Computed values

Within r2SCAN+rVV10, C₈H₉CuF₈N₄Sb (No. 129) is found to have a mean Bader charge (Cu) of 1.20 e, a mean Bader charge (Sb) of 3.39 e, a mean Bader charge (C) of 0.56 e, a mean Bader charge (N) of -1.30 e, a mean Bader charge (H) of 0.23 e and a mean Bader charge (F) of -0.75 e. Ti₅Fe₇ (No. 164) was studied in r²SCAN, where its mean Bader charge (Ti) equals 1.14 e and its mean Bader charge (Fe) equals -0.81 e. BaPd₆As₂ (No. 123) was studied in r²SCAN, where its mean Bader charge (Ba) equals 1.36 e, its mean Bader charge (Pd) equals -0.12 e and its mean Bader charge (As) equals -0.31 e. Y3IrPd2Al3 (P-62m) was studied in r²SCAN, where its mean Bader charge (Y) equals 1.66 e, its mean Bader charge (Ir) equals -4.19 e, its mean Bader charge (Pd) equals -2.09 e and its mean Bader charge (Al) equals 1.14 e. Within r²SCAN, ScAu₂In₂ (No. 59) is found to have a mean Bader charge (Sc) of 1.64 e, a mean Bader charge (Au) of -1.26 e and a mean Bader charge (In) of 0.44 e. Within r²SCAN, Sr₆Ag₂O (No. 14) is found to have a mean Bader charge (Sr) of 1.10 e, a mean Bader charge (Ag) of -2.51 e and a mean Bader charge (O) of -1.60 e. Within r2SCAN+rVV10, Sr₂Ag₄Sb₃As (No. 115) is found to have a mean Bader charge (Sr) of 1.45 e, a mean Bader charge (Ag) of -0.23 e, a mean Bader charge (Sb) of -0.49 e and a mean Bader charge (As) of -0.54 e. Pu(TeO₃)₂ (No. 14) was studied in r2SCAN+U, where its mean Bader charge (Pu) equals 2.63 e, its mean Bader charge (Te) equals 2.39 e and its mean Bader charge (O) equals -1.23 e.